Computed values

## ScAl2BN4 (R3m, #160)
r²SCAN results
volume of the conventional unit cell (hexagonal axes): 246.8 Å³
number of atoms in the cell: 24
volume per atom: 10.28 Å³

## LiAgAl2Se4 (I-42m, #121)
GGA-PBEsol results
volume of the conventional unit cell (Z = 2): 372.7 Å³
volume per atom: 23.30 Å³

## LaSc3N4 (P4/mmm, #123)
GGA-PBEsol results
volume of the conventional unit cell: 104.9 Å³
number of formula units Z: 1
volume per atom: 13.11 Å³

## GaZrSe (P4/nmm)
r2SCAN+rVV10 results
volume of the conventional unit cell (Z = 2): 115.0 Å³

## Ge4SSe2Te (Pm, #6)
rVV10 results
volume of the conventional unit cell: 206.2 Å³
number of atoms in the cell: 8

## LaSbTe (I4/mmm, #139)
r2SCAN+rVV10 results
volume of the conventional unit cell (12 atoms): 373.0 Å³
volume per atom: 31.08 Å³

## Lu4MgHgS8 (F-43m)
PBE+D3(BJ) results
volume of the conventional unit cell: 1320 Å³
number of formula units Z: 4
volume per atom: 23.57 Å³

## In3GaAs2Sb2 (Cm)
r2SCAN+SOC results
volume of the conventional unit cell: 483.0 Å³
number of formula units Z: 2

## Ni4Au (R-3m, #166)
EAM (force field) results
volume of the conventional unit cell (hexagonal axes): 185.8 Å³
number of atoms in the cell: 15
volume per atom: 12.39 Å³

## Ba2Zn2In (C2/c, #15)
PET-OMAD-S (machine-learned potential) results
volume of the conventional unit cell: 590.4 Å³
number of formula units Z: 4

## GaAlP2 (P21/m, #11)
DFT-LDA results
volume of the conventional unit cell (8 atoms): 160.5 Å³

## VMnPt4Al2 (P4mm)
PET-OMat-S (machine-learned potential) results
volume of the conventional unit cell (8 atoms): 117.5 Å³

## InSbSTe2 (Imm2, #44)
r²SCAN results
remark: doubtful: it relaxed to a cell whose proportions differ from the given one's by over 8%
volume of the conventional unit cell (Z = 4): 594.6 Å³
volume per atom: 29.73 Å³

## CaAs2O6 (P-31m, #162)
r2SCAN-L results
volume of the conventional unit cell (9 atoms): 104.7 Å³
volume per atom: 11.63 Å³

## Sc4TiAsTe2 (P2/m, #10)
HSE results
remark: not the ground state
volume of the conventional unit cell: 191.1 Å³
number of atoms in the cell: 8

## monoclinic bismuth iron molybdate
HSE results
volume of the conventional unit cell: 1005 Å³
number of formula units Z: 4

## TiCoMo (Imma, #74)
MS-B86bl results
volume of the conventional unit cell: 172.5 Å³
number of atoms in the cell: 12
volume per atom: 14.37 Å³

## YScAg2 (P4/mmm, #123)
HSEsol results
volume of the conventional unit cell: 85.46 Å³
number of atoms in the cell: 4

## fcc platinum
r²SCAN results
volume of the conventional unit cell (4 atoms): 61.62 Å³

## ScInN2 (R-3m, #166)
GGA-PBE results
volume of the conventional unit cell (hexagonal axes): 293.1 Å³
number of formula units Z: 6
volume per atom: 12.21 Å³

## K2AgSbI6 (Fm-3m)
r²SCAN results
volume of the conventional unit cell (Z = 4): 1704 Å³

## RbScF4 (P4/mbm)
DFT-LDA results
volume of the conventional unit cell: 187.5 Å³
number of formula units Z: 2

## TaTi3Si2Ge2 (Pm)
SevenNet-0 (machine-learned potential) results
volume of the conventional unit cell (Z = 1): 124.4 Å³
volume per atom: 15.55 Å³

## CaSnO3 (calcium stannate) (R-3, #148)
r2SCAN+rVV10 results
volume of the conventional unit cell (hexagonal axes): 398.8 Å³
number of formula units Z: 6
volume per atom: 13.29 Å³